## NpNa₂GeO₆ (P4₂/m, No. 84), neptunium-237 Mössbauer spectra
DFT (r2SCAN) results
isomer shift against NpAl2 (Np): -58 mm/s

## Mn2Pd3In (Cmmm)
DFT (r2SCAN) results
largest spin moment within a sphere: 4.15 μB

## Be3ZnCd2Se3Te3 (P31m), (10-10) surface, 6.1 Å film
DFT (PBEsol) results
surface electron affinity: 3.62 eV

## KCaF3 (Pnma), Ca on K's site, in the growth that favours it most
r2SCAN with HSE06 band edges results
remark: further charges may be stable
formation energy with Fermi level in mid gap: -2.03 eV

## AgLaSrTe₂S (Cmcm, No. 63), free carriers (electrons)
HSE06 with spin–orbit coupling results
Seebeck coefficient at 300 K (doping 1e+18 per cm³): -426 μV/K
Seebeck coefficient at 300 K (doping 1e+19 per cm³): -232 μV/K
Seebeck coefficient at 300 K (doping 1e+20 per cm³): -79 μV/K
Seebeck coefficient at 300 K (doping 1e+21 per cm³): -25 μV/K

## CuYCaS₃ (Pnma, No. 62)
hybrid DFT (HSE06) results
calculated least direct gap: 2.24 eV
calculated band gap with spin-orbit coupling: 2.24 eV

## AlPtCoTi (F4̄3m, No. 216)
DFT (r2SCAN) results
volume: 14.0 Å³ per atom

## SnPb₂Br₆ (R3̄m, No. 166), neutral lead-on-bromine antisite (PbBr) (site 2 of 3), cell size N_atoms = 36
rVV10 results
net spin moment of the cell: 2.97 μB
largest spin moment on one atom: 0.930 μB

## NiMgO₃ (R3̄, No. 148)
r2SCAN+U results
isochoric specific heat at 298 K: 0.655 J/(g K)

## RbGeTe₃ (P1̄, No. 2)
r2SCAN+rVV10 results
field gradient Vzz (Rb): 2.08 ×10²¹ V/m²
field gradient's asymmetry (Rb): 0.39
quadrupole coupling size (Rb): 6.71 MHz
highest NQR line (Rb): 3.44 MHz
field gradient Vzz (Ge): -5.46 ×10²¹ V/m²
field gradient's asymmetry (Ge): 0.65

## BaSr5Te6 (C2/m), at 300 K
r2SCAN+rVV10 results
cubic forces at classical thermal displacements percent of harmonic: 20
four phonon percent of heat carrying phonons scattering: 13

## SnGd₂I₂ (P3̄m1, No. 164)
r2SCAN+rVV10 results
shear modulus: 13.1 GPa
Young's modulus: 33.2 GPa
Poisson ratio: 0.27
density: 6.34 g/cm³
hydrostatic bulk modulus: 22.8 GPa
universal anisotropy index: 0.95

## ordered Sn₀.₀₂₅Ge₀.₆₂₅Si₀.₃₅(130) (P4̄, No. 81)
DFT (r2SCAN) results
remark: may be polar
surface energy: 1.34 J/m²

## Ga₅InAs₆ (P3m1, No. 156)
PET-OMat-S+D3(BJ) (machine-learned potential) results
lowest optical phonon at the zone centre (negative if imaginary): 31.48 cm⁻¹
mean lattice thermal conductivity at 300 K: 13.57 W/(m K)
lattice thermal conductivity across the c axis at 300 K: 15.66 W/(m K)
lattice thermal conductivity along the c axis at 300 K: 9.408 W/(m K)
mean lattice thermal conductivity at 300 K with a single isotope of each element: 13.71 W/(m K)

## CrZnMg₃₀O₃₂ (P4/mmm, No. 123)
r2SCAN+U shifted to the HSE06 gap results
refractive index at long wavelengths: 1.70
electronic permittivity: 2.89
refractive index at 589 nm: 1.72
birefringence at long wavelengths: 0.000
birefringence at 589 nm: 0.001
onset of direct absorption at 1 per μm: 6.06 eV

## NiAs-type palladium monotelluride, single silicon impurity atom
DFT (r2SCAN) results
remark: it replaces Te; with a chemical potential of -0.25 eV for the replaced atom
heat of solution from its element: -0.32 eV